Calculated properties

formula; space group; case; theory; remark; result
La3AgSiSe7; P6_3, #173; P_Si center, in the growth that favours it most; r2SCAN with HSE06 band edges; -; formation energy with Fermi level at valence band top (charge +1) -0.91 eV
Ge2SiAs3; C2/m, #12; V_Si center, in the growth that favours it most; r2SCAN+rVV10 with HSE06 band edges; further charges may be stable; "formation energy with Fermi level at valence band top (charge 0) 1.41 eV; formation energy with Fermi level at valence band top (charge -1) 1.97 eV; formation energy with Fermi level at valence band top (charge -2) 2.81 eV"
Mg2Si2AsP3; C2, #5; C_P center, site 2b at 0 0.72 0.5, in the growth that favours it most; r2SCAN with HSE06 band edges; -; "formation energy with Fermi level at valence band top (charge 0) 3.02 eV; formation energy with Fermi level at valence band top (charge -1) 3.12 eV"
half-Heusler ScNiSb; F-43m; Ge on Sb's site, in the growth that favours it most; r2SCAN with HSE06 band edges; -; "formation energy with Fermi level at valence band top (charge 0) 0.26 eV; formation energy with Fermi level at valence band top (charge -1) 0.28 eV"
Zn3BeSe4; P-43m; Zn vacancy, in the growth that favours it most; r2SCAN with HSE06 band edges; further charges may be stable; "formation energy with Fermi level at valence band top (charge +2) 1.81 eV; formation energy with Fermi level at valence band top (charge 0) 2.19 eV; formation energy with Fermi level at valence band top (charge -1) 2.47 eV; formation energy with Fermi level at valence band top (charge -2) 3.60 eV"
Mg4TeSe2S; P-4m2; N on Se's site, in the growth that favours it most; r2SCAN+rVV10 with HSE06 band edges; further charges may be stable; "formation energy with Fermi level at valence band top (charge 0) 1.74 eV; formation energy with Fermi level at valence band top (charge -1) 2.60 eV"
BaPdTeO6; P312; Sb on Te's site, in equilibrium with the phases into which the crystal would decompose; r2SCAN with HSE06 band edges; -; "formation energy with Fermi level at valence band top (charge 0) 1.80 eV; formation energy with Fermi level at valence band top (charge -1) 3.08 eV"
LuAG (Lu3Al5O12); -; Zr_Lu center, in the growth that favours it most; r2SCAN with HSE06 band edges; -; "formation energy with Fermi level at valence band top (charge +1) -4.26 eV; formation energy with Fermi level at valence band top (charge 0) 0.78 eV; formation energy with Fermi level at valence band top (charge -1) 7.17 eV"
half-Heusler VRuSb; -; Vac_Sb center, in the growth that favours it most; r2SCAN with HSE06 band edges; -; "formation energy with Fermi level at valence band top (charge +3) 3.15 eV; formation energy with Fermi level at valence band top (charge +1) 3.59 eV"
enargite-type Cu3PS4; -; Zn_Cu center, site 2a at 0 0.15 0, in the growth that favours it most; r2SCAN with HSE06 band edges; -; "formation energy with Fermi level at valence band top (charge +1) 0.02 eV; formation energy with Fermi level at valence band top (charge 0) 1.71 eV; formation energy with Fermi level at valence band top (charge -1) 3.53 eV"
antifluorite Na2S; Fm-3m, #225; V_Na center, in the growth that favours it most; r2SCAN with HSE06 band edges; further charges may be stable; "formation energy with Fermi level at valence band top (charge 0) 1.07 eV; formation energy with Fermi level at valence band top (charge -1) 2.37 eV"
AuInS; P2_1/c, #14; S_In center, in the growth that favours it most; r2SCAN with HSE06 band edges; -; "formation energy with Fermi level at valence band top (charge +3) 2.67 eV; formation energy with Fermi level at valence band top (charge +2) 2.47 eV; formation energy with Fermi level at valence band top (charge +1) 2.34 eV; formation energy with Fermi level at valence band top (charge 0) 3.03 eV; formation energy with Fermi level at valence band top (charge -1) 3.79 eV; formation energy with Fermi level at valence band top (charge -2) 5.32 eV"